{"formula": "Sc2InN3 (scandium indium nitride)", "sg": "C2/c", "xc": "HSE06 hybrid DFT", "volume per atom [Å3/atom]": 11.7}
{"formula": "Ir16NiPt intermetallic", "sg": "C2/m", "xc": "MACE-MPA-0 (machine-learned potential)", "volume per atom [Å3/atom]": 14.3}
{"formula": "Ta4ZrNbW2Co4", "sg": "Amm2", "case": "-0.75% biaxial strain in the (001) plane", "xc": "r2SCAN meta-GGA", "volume per atom [Å3/atom]": 15.1}
{"formula": "HgCd2S2Se", "sg": "P3m1", "xc": "DFT (PBEsol)", "volume per atom [Å3/atom]": 26.2}